Calculated properties

[PBEsol] YPtSb (F-43m): unit cell volume (Z = 4) = 278.3 Å³, volume per atom = 23.19 Å³
[LDA] WMoNi2Ir2 (P21/m): unit cell volume = 155.8 Å³, number of formula units Z = 2
[PET-OMAD-S (machine-learned potential)] Sr2Hg4CdAl (R-3m): unit cell volume (hexagonal axes, Z = 3) = 585.1 Å³
[r²SCAN] Yb3Ni6Si2 (Im-3m): unit cell volume (44 atoms) = 651.6 Å³